With DFT (r2SCAN), we obtain for Ba2CaIn2O6 (I4/mmm) an electron Fröhlich coupling constant of 2.00, an electron polaron binding energy of 100 meV, an electron-polaron mass m$_{pol}$ of 0.50 mₑ and a mean longitudinal optical phonon energy of 49 meV.

With DFT (r2SCAN), we obtain for Ti$_3$V$_2$N$_3$ (I4/mmm) a formation energy per atom of -1.50 eV per atom.

With DFT (r2SCAN), we obtain for Y$_3$IrPd$_2$Al$_3$ (P-62m) a DOS at the Fermi level of 0.53 per eV per atom.

With r2SCAN+rVV10, we obtain for Ba$_2$Bi$_4$Sb (I4/mmm) a V$_{zz}$(Ba) of 7.17 ×10²¹ V/m², an EFG asymmetry (Ba) of 0.75, a magnitude of the Ba quadrupole coupling constant of 40.9 MHz, a highest NQR transition frequency for Ba of 22.3 MHz, a V$_{zz}$(Bi) of -73.4 ×10²¹ V/m² and an EFG asymmetry (Bi) of 0.84.

With r2SCAN + spin-orbit coupling, we obtain for p-type carriers in CuBC$_4$N$_4$ (P-43m) (remark: The holes are so heavy that they may hop rather than move in bands, which the calculation assumes) a Seebeck coefficient α for a doping density of 1e+18/cm³ at 900 K of 893 μV K⁻¹, a Seebeck coefficient α for a doping density of 1e+19/cm³ at 900 K of 695 μV K⁻¹, a Seebeck coefficient α for a doping density of 1e+20/cm³ at 900 K of 496 μV K⁻¹ and a Seebeck coefficient α for a doping density of 1e+21/cm³ at 900 K of 297 μV K⁻¹.

With r2SCAN+rVV10, we obtain for the Ni(OH)$_2$ homobilayer an ideal work of separation of 0.632 J/m2, an interfacial shear stiffness of 87.6 GPa/nm and a vertical gap between the layers' outermost atomic centres of 0.528 Å.

Calculations on W$_\text{Nb}$ in AgNb(PO$_4$)$_2$ (C2/m) with hybrid DFT (HSE06) yield a (+1/0) donor level above the valence band of 1.52 eV, a (+1/0) donor level below the conduction band of 1.47 eV, a (0/-1) acceptor level above the valence band of 2.71 eV and a (0/-1) acceptor level below the conduction band of 0.29 eV.

With DFT (r2SCAN), we obtain for Hf$_2$ZrN$_4$ (Cmcm) (at T = 600 K) a median speed of heat-carrying phonons along the highest-κ direction of 2.8 km s⁻¹ and a median τ$_{ph}$ (heat carriers, highest-κ direction) of 2.2 ps.

With DFT (r2SCAN), we obtain for Zr$_4$PS$_5$ (C2/m) a shear modulus of 46.9 GPa, a Young's modulus E of 117 GPa, a Poisson's ratio σ of 0.25, a theoretical density of 4.36 g/cc, a bulk modulus of 73.6 GPa and an elastic anisotropy index Aᵁ of 0.87.

Calculations on Li on Ca's site in Ca(SCN)2 (C2/c) (in equilibrium with the phases into which the crystal would decompose) with r2SCAN with HSE06 band edges (remark: further charges may be stable) yield a ΔH$_f$ (E$_F$ = E$_{VBM}$ + E$_g$/2) of 0.14 eV.

Calculations on Na$_3$LuBr$_6$ (P-31c) with r2SCAN+rVV10 yield a CBM effective mass of 3.60 mₑ.

With DFT (r2SCAN), we obtain for Pt$_2$NiCu$_3$ (C2/m) a formation energy per atom of -0.12 eV per atom.